Calculations on LaFe2AsN [Cmcm] with DFT (PBEsol) yield a conventional cell volume (Z = 4) of 279.6 Å³.
Calculations on Zr2I3Cl [P21/m] with r²SCAN+rVV10 yield a conventional cell volume of 358.4 Å³ and a number of formula units Z of 2.
With DFT (r2SCAN), we obtain for Li2TeO4 [P4122] a conventional cell volume of 302.7 Å³ and a number of formula units Z of 4.
With rev-vdW-DF2, we obtain for Ag2SeO3 [P3] a conventional cell volume of 92.76 Å³ and a number of formula units Z of 1.
With DFT (r2SCAN), we obtain for PbAc2MgO6 [P21/c] a conventional cell volume (20 atoms) of 286.0 Å³ and a volume per atom of 14.30 Å³.
With DFT (r2SCAN), we obtain for As₃Mg₂NbNi₃ [#156] a conventional cell volume of 141.0 Å³ and a number of atoms in the cell of 9.
With r²SCAN+D3(BJ), we obtain for CdO₄Sn₃ [#38] a conventional cell volume (16 atoms) of 269.2 Å³ and a volume per atom of 16.83 Å³.
Calculations on CoNiPt₂ [#47] with EAM (force field) yield a conventional cell volume (4 atoms) of 51.01 Å³.
With DFT (LDA), we obtain for Ba₂ClN [#166] a conventional cell volume (hexagonal axes, 12 atoms) of 310.0 Å³.
With PBE+U, we obtain for Cs3RbV2F12 [P-4m2] a conventional cell volume of 377.8 Å³ and a number of atoms in the cell of 18.
Calculations on Hf₂PtS₈Ta [#156] with r²SCAN+rVV10 yield a conventional cell volume (Z = 1) of 249.4 Å³.
Calculations on GdOPZn [#166] with DFT (PBEsol) yield a conventional cell volume (hexagonal axes, 24 atoms) of 393.6 Å³.
With DFT (PBE), we obtain for C₂MoSi [#186] a conventional cell volume of 94.09 Å³ and a number of formula units Z of 2.
With DFT (r2SCAN), we obtain for GaSr₃ [#123] a conventional cell volume of 167.4 Å³ and a number of atoms in the cell of 4.
Calculations on PrYO2F2 [R3m] with DFT (PBEsol) yield a conventional cell volume (hexagonal axes, 18 atoms) of 247.1 Å³.
Calculations on CCu₃Te [#47] with PET-OMAD-S (machine-learned potential) yield a conventional cell volume of 74.16 Å³ and a number of atoms in the cell of 5.
With HISS, we obtain for Cs₂PbSb₂ [#72] a conventional cell volume (Z = 4) of 979.4 Å³.
With DFT (PBEsol), we obtain for θ-Al₂O₃ [#12] a conventional cell volume (Z = 4) of 190.6 Å³ and a volume per atom of 9.528 Å³.
Calculations on Sr4As2Te [I-42d] with r²SCAN+rVV10 yield a conventional cell volume of 879.2 Å³, a number of atoms in the cell of 28 and a volume per atom of 31.40 Å³.
Calculations on CaNi2P2 [I4/mmm] with DFT (PBEsol) yield a conventional cell volume of 138.3 Å³ and a number of formula units Z of 2.
With DFT (r2SCAN), we obtain for Ni2RhAl4 [R-3m] a conventional cell volume (hexagonal axes, 21 atoms) of 282.8 Å³.
With r²SCAN+rVV10, we obtain for As₂BaBi [#12] a conventional cell volume (Z = 4) of 488.2 Å³.
With r²SCAN+D3, we obtain for CuP2 [P21/c] a conventional cell volume of 187.7 Å³ and a number of formula units Z of 4.
With DFT (r2SCAN), we obtain for BiNbTiV [#139] a conventional cell volume (Z = 4) of 290.8 Å³ and a volume per atom of 18.17 Å³.
Calculations on Cl₄Cu₂Zn [#121] with DFT (PBEsol) yield a conventional cell volume of 290.9 Å³, a number of formula units Z of 2 and a volume per atom of 20.78 Å³.
Calculations on Cd₂Hg₂Se₅Zn [#8] with Stillinger-Weber (force field) yield a conventional cell volume of 536.1 Å³, a number of formula units Z of 2 and a volume per atom of 26.80 Å³.
With DFT (r2SCAN), we obtain for SbTiY [#129] a conventional cell volume of 140.6 Å³ and a number of formula units Z of 2.
Calculations on GePtRh [#216] with DFT (PBEsol) yield a conventional cell volume (12 atoms) of 188.1 Å³.
With MACE-MPA-0 (machine-learned potential), we obtain for stannite Cu2ZnGeSe4 [I-42m] a conventional cell volume of 361.5 Å³ and a number of formula units Z of 2.
With WC, we obtain for Li2Ta2SeS3 [P3m1] a conventional cell volume of 128.2 Å³ and a number of formula units Z of 1.
Calculations on BaHfS₃ [#167] with DFT (PBEsol) yield a conventional cell volume (hexagonal axes, 30 atoms) of 717.4 Å³.
Calculations on AuInPb [#166] with DFT (r2SCAN) yield a conventional cell volume (hexagonal axes) of 469.6 Å³ and a number of formula units Z of 6.